{"formula": "InSe2Y3", "sg": "Immm, no. 71", "xc": "r2SCAN+rVV10", "electrons per atom (filled shells, Y 4d)": 2.1, "band centre from the Fermi level (filled shells, Y 4d) [eV]": -2.93, "electrons per atom (filled shells, In 5s)": 1.2, "band centre from the Fermi level (filled shells, In 5s) [eV]": -5.60, "electrons per atom (filled shells, In 5p)": 2.5, "band centre from the Fermi level (filled shells, In 5p) [eV]": -1.35}
{"formula": "Bi3LaTi", "sg": "Pbcm, no. 57", "xc": "r2SCAN+rVV10", "nearest neighbours (Ti–Bi) [Å]": 2.83, "nearest neighbours (Bi–Bi) [Å]": 3.18, "nearest neighbours (La–Bi) [Å]": 3.39}